First-principles data

| crystal | symmetry | system | theory | remark | result | lab value |
|---|---|---|---|---|---|---|
| Fe5GaGe2 | I4/mmm | - | r2SCAN meta-GGA | - | net magnetization 1.68 Bohr magnetons per atom | - |
| YZr2Sn | Fm-3m | - | r2SCAN meta-GGA | - | mean atomic volume 23.5 A^3/atom | - |
| NaAlNpO<sub>5</sub> | C2/c | - | r2SCAN meta-GGA | - | net magnetization 0.00 Bohr magnetons per atom | - |
| CuTiF6 | P-1 | (100) surface, ending in half a plane of Cu over F | r2SCAN meta-GGA | - | outward displacement of the outermost Cu atoms relative to the slab centre -1.41 Å | - |
| Pd<sub>7</sub>Pt<sub>2</sub> | P-31m | - | r2SCAN meta-GGA | - | optical absorption per unit volume of a small spherical particle in water between 400 and 700 nm 13 μm²/μm³; optical absorption per unit volume of a small spherical particle in water between 700 and 1350 nm 2.6 μm²/μm³ | - |
| TaMo | Cmmm | - | r2SCAN meta-GGA | metallic, and in good metals electrons carry most of the heat | Pugh's ratio B/G 3.00; longitudinal speed of sound 4.96 km/s; transverse acoustic velocity 2.38 km/s; mean sound speed 2.68 km/s; θ<sub>D</sub> 312 K; κ<sub>L</sub>,min 0.83 W m⁻¹ K⁻¹ | - |
| AgZnInSe<sub>3</sub> | Cm | temperature: 900, bands: hse06 | Boltzmann transport with scattering in proportion to the density of states (r2SCAN's bands fitted to HSE06's, with spin-orbit coupling) | - | undoped Seebeck coefficient at 900 K (scattering rate proportional to the DOS) -476 μV/K | - |
| Tl2Zn3Te4 | Ibam | (001) surface | r2SCAN+rVV10 | - | γ<sub>surf</sub> 0.28 J m-2 | - |
| D03 Fe<sub>3</sub>Al (110) grown on chalcopyrite MgGeAs<sub>2</sub> (110) | - | - | r2SCAN+rVV10 | - | shortest nearest-neighbour distance across the interface 2.34 Å; interfacial dipole energy 0.49 eV | - |
| Ca<sub>3</sub>LaTi<sub>4</sub>O<sub>12</sub> | Pm | - | r2SCAN+U | - | ρ × λ (worst axis) 53.1 ×10⁻¹⁶ Ω m²; charge-current spin polarization P<sub>j</sub> 100 % | - |
| La<sub>2</sub>Rh<sub>2</sub>Al<sub>3</sub> | C2/m | - | r2SCAN meta-GGA | - | spectral width of the indefinite-permittivity range 0.00 eV; interband ε<sub>2</sub> averaged over 800–2500 nm 38 | - |
| zircon-type lanthanum orthovanadate | - | - | r2SCAN meta-GGA | - | softest optical mode frequency at q = 0 (negative if unstable) 83.55 cm⁻¹ | - |
| SrNb<sub>4</sub>Se<sub>8</sub> | C2/m | - | r2SCAN+rVV10 | - | shortest Nb–Se bond length 2.56 Å; shortest Sr–Se bond length 2.99 Å | - |
| Ti4TaCo | Cmmm | - | r2SCAN meta-GGA | - | size of the spin moment per tantalum atom with spin-orbit interaction included 0.20 Bohr magnetons; size of the spin moment per cobalt atom with spin-orbit interaction included 1.46 Bohr magnetons; net spin moment μ<sub>S</sub> from a spin-orbit calculation 1.24 μB per formula unit | - |
| ordered Zr<sub>0.75</sub>Ti<sub>0.25</sub>S<sub>2</sub> | - | 2D sheet | DFT-LDA | - | ionisation energy 6.55 eV | - |
| C<sub>12</sub>H<sub>14</sub>N<sub>2</sub>O<sub>4</sub>S | Pc | - | r2SCAN+rVV10 | - | N 2p PDOS per atom integrated over occupied states 3.6; occupied N 2p band center relative to the valence band maximum -5.80 eV; S 3p PDOS per atom integrated over occupied states 4.4; occupied S 3p band center relative to the valence band maximum -1.21 eV | - |
| La<sub>2</sub>Pt<sub>4</sub>Ga<sub>3</sub>P | P-4m2 | - | r2SCAN meta-GGA | - | mean atomic volume 19.1 A^3/atom | - |
| Sc<sub>4</sub>N | P4/mmm | - | r2SCAN meta-GGA | - | E<sub>form</sub> -0.75 eV atom⁻¹ | - |
| ZnBe<sub>2</sub>S<sub>3</sub> | Fdd2 | holes | r2SCAN + SOC | - | maximum S²σ/τ at 300 K 15 ×10¹⁰ W/(m K² s); maximum S²σ/τ at 600 K 41 ×10¹⁰ W/(m K² s); maximum S²σ/τ at 900 K 67 ×10¹⁰ W/(m K² s) | - |
| non-crystalline SbTeS (atomic ratio Sb:Te:S = 15:55:30) | - | - | r2SCAN with HSE06's shift | a learned potential made the glass | refractive index at 1550 nm 4.103 | - |
| aluminium diboride | P6/mmm | +2% [11-20] uniaxial strain | WC | - | theoretical energy gap 0.00 eV | - |
| CsNaPbCl6 | P312 | - | r2SCAN+rVV10 | - | average electron effective mass 2.70 m₀ | - |
| CoGaCr<sub>4</sub>S<sub>8</sub> | F-43m | - | r2SCAN meta-GGA | - | mean atomic volume 17.6 A^3/atom | - |
| La<sub>9</sub>Ru<sub>4</sub>In<sub>5</sub>(1 0 1) surface | I4/mmm | top layer La, then In and, on the other side, top layer Ru, then 2 La | r2SCAN meta-GGA | - | average surface energy of the two slab faces 0.87 J m-2; average isotropic surface stress (positive = tensile) 0.8 N/m | - |
| Sc<sub>4</sub>ZrIn | Pmmm | - | r2SCAN meta-GGA | - | Zr-site V<sub>zz</sub> 1.39 ×10²¹ V/m²; η of the EFG at Zr 0.42; Zr NQCC (absolute value) 5.90 MHz; frequency of the uppermost Zr NQR line 1.71 MHz; In-site V<sub>zz</sub> 17.1 ×10²¹ V/m²; η of the EFG at In 0.31 | - |
| Sr<sub>2</sub>CuInO<sub>3</sub>S(1 0 1) surface | P4/nmm | top layer O, then In, from the bulk band edges | r2SCAN meta-GGA | - | surface ionisation energy 3.62 eV | - |
| La<sub>3</sub>Ag<sub>5</sub> | Fdd2 | - | r2SCAN meta-GGA | - | La 5d PDOS per atom integrated over occupied states 2.3; centre of gravity of the occupied La 5d states with respect to the Fermi energy -1.92 eV; La 4f PDOS per atom integrated over occupied states 0.1; centre of gravity of the occupied La 4f states with respect to the Fermi energy -1.95 eV; Ag 4d PDOS per atom integrated over occupied states 9.7; centre of gravity of the occupied Ag 4d states with respect to the Fermi energy -5.22 eV | - |
| Ca2Fe2O5 | Pnma | - | rVV10 | - | spin moment per Fe atom 3.43 Bohr magnetons | ordered moment = 4.5 μB (for Fe, 4.2 K) |
| Pd4Au5 | I4/mmm | - | r2SCAN meta-GGA | - | single-crystal elastic constant C11 229 GPa; single-crystal elastic constant C12 122 GPa; single-crystal elastic constant C13 154 GPa; single-crystal elastic constant C33 199 GPa; single-crystal elastic constant C44 62.1 GPa; single-crystal elastic constant C66 24.4 GPa | - |
| holmium nickel borocarbide | I4/mmm | - | r2SCAN meta-GGA | - | optical dielectric constant (real part, 633 nm) 1.8; imaginary relative permittivity (2nk) at 633 nm 18 | - |
| Sr4AgAuN2 | Amm2 | - | r2SCAN meta-GGA | - | mean atomic volume 23.8 A^3/atom | - |
| PdCu<sub>4</sub>Al<sub>5</sub> | P4/mmm | - | r2SCAN meta-GGA | - | theoretical energy gap 0.00 eV | - |